First-principles data

With r2SCAN+U, scaled to measurement, we obtain for Mg(BF4)F (C2/c) an energy of Mn²⁺'s emission from r2SCAN+U of 2.11 eV. With r2SCAN, we obtain for CrPt6Cu5 (Immm) a log moment slope with log volume of 1.04 and a hydrostatic bulk modulus of 211 GPa. Calculations on CoIrSe6 (P-1) with r2SCAN yield a mean Bader charge (Co) of 0.53 e, a mean Bader charge (Ir) of 0.22 e and a mean Bader charge (Se) of -0.12 e. Calculations on a 4H-SiC channel with an amorphous Ga0.6Sr0.4O1.3 dielectric with r2SCAN with hybrid band edges (remark: a learned potential made the glass) yield a hole barrier of 2.395 eV. Calculations on Sc3Ag2Ga (P4/mmm) with r2SCAN yield a plasma frequency of 3.86 eV, a rms Fermi velocity of 4.26 ×10⁵ m/s, a resistivity times mean free path of 15.0 ×10⁻¹⁶ Ω m², a lowest plasma frequency of 3.23 eV, a highest plasma frequency of 4.14 eV and a resistivity times mean free path along best axis of 13.5 ×10⁻¹⁶ Ω m². With r2SCAN, we obtain for VNi2Pt (I-4m2) an interband ε2 (3 eV) of 21 and an interband ε2 (5 eV) of 5.7. Calculations on Cs3RbSc2Br9 (P-3m1) with r2SCAN+rVV10 yield a magnetisation of 0.021 T and a spin polarisation at Fermi level of 100 %. Calculations on SrCoSeO6 (C2) with r2SCAN+SOC yield an orbital moments (spins along [1 0 −0.58], Co) of 0.003 μB and an orbital moments (spins along b, Co) of 0.033 μB. Calculations on CaAgGe (Imm2) with r2SCAN yield a resistivity times mean free path along worst axis of 40.7 ×10⁻¹⁶ Ω m². With r2SCAN, we obtain for the (01-12) surface of Lu3SiSe2 (P-3m1) a surface energy of 0.7 J/m2. Calculations on Sc(NO3)3 (P21/c) with r2SCAN+rVV10 yield a hole mass (at 19° from a) of 6.6 m_e, a hole mass (along b) of 9.6 m_e and a hole mass (at 19° from the normal to the ab plane) of 12 m_e. Calculations on Ni2ScTaO6 (R3) with r2SCAN+U yield a gap slope with pressure of -2.3 meV/GPa, a calculated gap slope with log volume of 0.43 eV, a calculated least direct gap slope with log volume of 0.19 eV, a log moment slope with log volume of 0.10 and a hydrostatic bulk modulus of 192 GPa. With r2SCAN+rVV10, we obtain for the Ca5Sb2As2 (1 1 0) surface (Cmce) (terminated by a half-occupied layer of Ca, with Ca and Sb beneath) a surface energy of 0.9 J/m2. With PBEsol, we obtain for Zr6CuAg (Pm-3) a resistivity at 300 K of 72 μΩ cm. With r2SCAN, we obtain for Nb8Au (I4/mmm) a width of hyperbolic range of 0.00 eV and a mean interband ε2 from 800 to 2500 nm of 70. Calculations on Mo2Mn3Ni (P63/mmc) with r2SCAN yield a quadrupole coupling size (Mn) of 12.9 MHz, a highest NQR line (Mn) of 3.88 MHz, a field gradient Vzz (Ni) of 2.06 ×10²¹ V/m², a field gradient's asymmetry (Ni) of 0.86, a quadrupole coupling size (Ni) of 8.08 MHz and a highest NQR line (Ni) of 4.51 MHz. With r2SCAN, we obtain for CaGaSi (P63/mmc) a nearest neighbours (Ga–Si) of 2.41 Å, a nearest neighbours (Ca–Ga) of 3.07 Å and a nearest neighbours (Ca–Si) of 3.13 Å. Calculations on YGaF6 (Fm-3m) with r2SCAN yield an electron effective mass of 0.62 m_e. With r2SCAN+rVV10, we obtain for NdTbCl3 (C2/m) a formation energy of -2.2 eV/atom. Calculations on ZrCrAl6 (P4/mmm) with r2SCAN yield a formation energy of -0.3 eV/atom. With rMS-RPBEl, we obtain for Nb3Ga4 (Immm) a formation energy of -0.3 eV/atom. Calculations on MgVP2O7 (P21/c) with r2SCAN+U yield an electron density of states mass of 0.51 m_e, an effective density of conduction states at 300 K of 9.2e+18 per cm³, a distance to the next conduction band of its spin of 0.48 eV, a hole density of states mass of 31 m_e, an effective density of valence states at 300 K of 4.4e+21 per cm³ and a distance to the next valence band of its spin of 0.00 eV. Calculations on PrP2 (P21/c) with r2SCAN yield an elastic constant (C11) of 135 GPa, an elastic constant (C12) of 44.6 GPa, an elastic constant (C13) of 51.7 GPa, an elastic constant (C22) of 136 GPa, an elastic constant (C23) of 49.8 GPa and an elastic constant (C33) of 153 GPa. With r2SCAN+rVV10, we obtain for RbZnRuBr6 (P312) a hole mass (in the ab plane) of 5.9 m_e and a hole mass (along c) of 7.1 m_e. With HSE06, we obtain for Cs3Ag2CdBr9 (P-3m1) a calculated band gap of 0.0 eV. Calculations on AgHg2ScSe3S (Cm) with r2SCAN yield a volume of 28 Å³/atom. Calculations on VTe2 (R3m) (at 1 GPa) with optPBE-vdW yield a magnetic moment of 0.3 μB/atom. Calculations on Ag10PtAu (Fmmm) (+3% biaxial strain in the (100) plane, other dimensions held) with PBEsol yield a lowest optical phonon at the zone centre (negative if imaginary) of 40.27 cm⁻¹. With r2SCAN, we obtain for Ba3Mg8Ag3 (Immm) an absorption of a small sphere in water (400 to 700 nm) of 32 μm²/μm³ and an absorption of a small sphere in water (700 to 1350 nm) of 4.2 μm²/μm³. Calculations on B migration by the interstitial mechanism in ZnS (zinc-blende, charge -1) with RPA+ on HSE06's orbitals (remark: this method missed its lab check) yield a migration barrier (in all three dimensions) of 0.70 eV. Calculations on BaMgAu2 (Pnma) with r2SCAN yield a colour CIELAB (L*) of 80, a colour CIELAB (a*) of 6, a colour CIELAB (b*) of 6 and a colour CIELAB (C*) of 8. With r2SCAN+SOC, we obtain for electrons in Ca2PdF6 (Cmce) (remark: The electrons are so heavy that they may hop rather than move in bands, which the calculation assumes) a Seebeck coefficient at 600 K (doping 1e+18 per cm³) of -836 μV/K, a Seebeck coefficient at 600 K (doping 1e+19 per cm³) of -638 μV/K, a Seebeck coefficient at 600 K (doping 1e+20 per cm³) of -439 μV/K and a Seebeck coefficient at 600 K (doping 1e+21 per cm³) of -236 μV/K.